DFT results

PET-MAD-S 1.6 (machine-learned potential) gives TiTaCSi [Pmm2] a unit cell volume (8 atoms) of 110.8 Å³ and a volume per atom of 13.84 Å³.

PET-OMAD-S+D3(BJ) (machine-learned potential) gives cubic zinc(II) sulfide a unit cell volume of 149.4 Å³ and a number of atoms in the cell of 8.